{"formula": "Cr3TeSe2", "sg": "R-3m", "xc": "r2SCAN+rVV10", "volume [Å³ per atom]": 20.3}
{"formula": "KNaIn2Br6", "sg": "R3", "xc": "r2SCAN+rVV10", "energy above hull [meV/atom]": 62, "cohesive energy [eV/atom]": 2.89, "density [g/cm³]": 3.82}
{"formula": "CaCrP2O7", "sg": "P21/c", "xc": "r2SCAN+U", "formation energy [eV per atom]": -2.69}
{"formula": "HgCd2O3", "sg": "R-3m", "case": "point defect La_Hg, in equilibrium with the phases into which the crystal would decompose", "xc": "r2SCAN with HSE06 band edges", "remark": "further charges may be stable", "formation energy with Fermi level in mid gap [eV]": 2.90}